First-principles data

monoclinic MoHf3N2 (Cc) by PET-OMat-S (machine-learned potential) → conventional cell volume (24 atoms) 346.3 Å³
orthorhombic Hf2N (dihafnium nitride) (Pnnm) by DFT (r2SCAN) → conventional cell volume (6 atoms) 91.92 Å³, volume per atom 15.32 Å³
trigonal Al3PAs2 (P3m1) by DFT (LDA) → unit cell volume (6 atoms) 129.1 Å³
CaCuC2 (Amm2) by hybrid DFT (HSE06) → unit cell volume 106.7 Å³, number of atoms in the cell 8
tetragonal In5AuSc (P4/mmm) by DFT-PBEsol → unit cell volume (7 atoms) 160.2 Å³
orthorhombic AlBPN (I2_12_12_1) by DFT (LDA) → cell volume 175.1 Å³, number of formula units Z 4, volume per atom 10.95 Å³
rhombohedral Be10W2C7 (R3m) by DFT (r2SCAN) → cell volume (hexagonal axes, Z = 3) 425.2 Å³
Cu2GeS2Te (Imm2) by r2SCAN+rVV10 → volume of the unit cell (Z = 2) 246.9 Å³
La4Ga2Al (R-3m) by DFT (r2SCAN) → conventional cell volume (hexagonal axes, Z = 3) 622.0 Å³
NbFeSb (F-43m) by rVV10 → unit-cell volume (Z = 4) 217.9 Å³
monoclinic CuAg5 (Cm) by MEAM (force field) → unit cell volume (Z = 2) 192.5 Å³
rhombohedral Mn3W2Si (R-3m) by DFT (r2SCAN) → unit-cell volume (hexagonal axes) 228.8 Å³, number of atoms in the cell 18
orthorhombic BiLi2K (Pmmn) by PET-OMat-S (machine-learned potential) → volume of the unit cell 238.5 Å³, number of atoms in the cell 8
Ca2Lu2O5 (P4/mmm) by DFT (r2SCAN) → unit cell volume (Z = 1) 136.3 Å³
tetragonal TiFeLa2O6 (P4/mmm) by DFT-PBEsol → unit cell volume (Z = 1) 114.3 Å³
triclinic V7Ti16BeO40 (P1) by r2SCAN+U → unit-cell volume (64 atoms) 681.6 Å³
orthorhombic BaHfS3 (barium hafnium sulfide) (Pnma) by PET-OMat-S (machine-learned potential) → volume of the unit cell 498.1 Å³, number of atoms in the cell 20, volume per atom 24.90 Å³
trigonal ThK2I6 (P-31m) by HSE06+D3(BJ) → volume of the conventional unit cell 404.1 Å³, number of formula units Z 1
trigonal Ni2NaS3 (P-3m1) by DFT (r2SCAN) → unit-cell volume 218.6 Å³, number of formula units Z 2, volume per atom 18.22 Å³
monoclinic AuScBaTe3 (P2_1/m) by hybrid DFT (HSE06) → unit cell volume (Z = 2) 374.1 Å³
Fe3Co3Pd4 (P3m1) by DFT-PBEsol → unit cell volume 125.9 Å³, number of formula units Z 1
tetragonal CrVGe2 (P4mm) by DFT (r2SCAN) → cell volume V 58.52 Å³, number of atoms in the cell 4
tetragonal In4RbI5 (I4/m) by DFT (LDA) → volume of the unit cell 787.5 Å³, number of formula units Z 2
tetragonal CuZr2 (I4/mcm) by DFT (r2SCAN) → cell volume V 228.1 Å³, number of atoms in the cell 12, volume per atom 19.01 Å³
CuPt-ordered InP0.5As0.5 by DFT (r2SCAN) → conventional cell volume (hexagonal axes) 325.1 Å³, number of atoms in the cell 12
orthorhombic Ga2PtLa (Cmcm) by PET-MAD-S 1.6 (machine-learned potential) → volume of the conventional unit cell (16 atoms) 343.4 Å³, volume per atom 21.46 Å³
orthorhombic InCo2Pr (Pmma) by DFT-PBEsol → conventional cell volume 147.0 Å³, number of formula units Z 2, volume per atom 18.38 Å³
monoclinic YCCl (C2/m) by rev-vdW-DF2 → volume of the conventional unit cell 235.0 Å³, number of atoms in the cell 12
Tl3TeO3F3 (R3) by DFT (r2SCAN) → conventional cell volume (hexagonal axes, Z = 3) 574.2 Å³
orthorhombic Bi2O2S (bismuth oxysulfide) (Pnma) by r2SCAN+rVV10 → cell volume 351.6 Å³, number of atoms in the cell 20
trigonal Ir17Nb2Cs (P-3m1) by DFT (r2SCAN) → unit-cell volume (20 atoms) 390.8 Å³, volume per atom 19.54 Å³
rhombohedral ZnCuNiLu (R3m) by hybrid DFT (HSE06) → unit cell volume (hexagonal axes) 197.8 Å³, number of formula units Z 3